PET-OMat-S (machine-learned potential) gives Ge2HfNiSi2 (C2) a unit cell volume of 188.4 Å³ and a number of atoms in the cell of 12.